Computed values

1. Pd4Si3Ge (No. 6): PET-OMAD-S (machine-learned potential) unit cell volume (8 atoms) 118.8 Å³
2. cubic perovskite rubidium zinc fluoride (No. 221): PBE+D3(BJ) volume of the conventional unit cell (Z = 1) 71.94 Å³, volume per atom 14.39 Å³